Calculated properties

formula, space group, functional, remark, result
AgAu2AsS4, I-42m, r2SCAN meta-GGA, -, unit-cell volume (Z = 2) 357.4 Å³
Ge2Si, Cmcm, r2SCAN meta-GGA, -, conventional cell volume (Z = 8) 524.2 Å³; volume per atom 21.84 Å³
BeCd3Se4, P-43m, HSE06 hybrid DFT, -, conventional cell volume 203.9 Å³; number of atoms in the cell 8
CuMo, P4/mmm, PET-OMAD-S (machine-learned potential), -, unit cell volume (Z = 1) 26.73 Å³; volume per atom 13.36 Å³
Pb2Si2CGe3, Cm, HISS, -, cell volume V (16 atoms) 354.3 Å³; volume per atom 22.14 Å³
SSeTe2Zn4, Pmm2, MACE-MPA-0 (machine-learned potential), -, conventional cell volume 206.5 Å³; number of atoms in the cell 8
Cd2PbSeTe2, Cm, PET-OMat-S+D3(BJ) (machine-learned potential), -, unit cell volume (12 atoms) 431.2 Å³; volume per atom 35.94 Å³
AlN, F-43m, MEAM (force field), -, cell volume V (Z = 4) 83.17 Å³; volume per atom 10.40 Å³
GaRhSc2, P4/mmm, r2SCAN meta-GGA, -, unit cell volume (Z = 1) 70.64 Å³; volume per atom 17.66 Å³
Ag3KSe2, C2/m, r2SCAN meta-GGA, -, volume of the unit cell (24 atoms) 580.1 Å³
Mo3N4W, P2/m, DFT (PBE), "doubtful: the cells may differ in a second way, such as a distortion that only some of them made, so their differences needn't come from the stated change", conventional cell volume 80.98 Å³; number of atoms in the cell 8; volume per atom 10.12 Å³
HgSc2SnS6, I41/amd, r2SCAN+rVV10, -, unit cell volume 1846 Å³; number of formula units Z 8